Computed values

Calculations on Ac2 Co1 Mn1 O6 [#225] with r2SCAN+U shifted to the HSE06 gap yield a refractive index at long wavelengths of 2.45, an electronic permittivity of 5.99, a refractive index at 589 nm of 2.69, an onset of direct absorption at 1 per μm of 2.98 eV, a computed onset above band gap of 0.93 eV and an onset of direct absorption at 10 per μm of 2.98 eV.